Simulation summary

| crystal | space group | case | theory | result |
|---|---|---|---|---|
| MnS2 | P-3m1 | at 300 K | r2SCAN+rVV10 | intragranular κ_lat along the a axis (grain size 100 nm) 32 W/(m K); lattice thermal conductivity κ_L of an individual 100 nm crystallite along the b axis 32 W/(m K); lattice contribution to the thermal conductivity along c within one grain of size 100 nm 1.8 W/(m K) |
| trigonal Ba3CoSb2O9 | #164 | at 600 K | r2SCAN+U | lattice thermal conductivity along the a axis 2.6 W/(m K); lattice thermal conductivity κ_l in the b direction 2.6 W/(m K); lattice thermal conductivity along the c axis 2.3 W/(m K) |
| AgInTeSe | Cc | (11-1) surface, ending in Se over In, from the bulk band edges | r2SCAN+rVV10 | surface electron affinity (EA) 5.00 eV |
| tetragonal BAl4As5 | #82 | - | MACE-MPA-0 (machine-learned potential) | G_H 35.51 GPa; Hill Young's modulus E_H 93.02 GPa; c11 119.1 GPa; c12 56.30 GPa; c13 66.18 GPa; c33 119.1 GPa |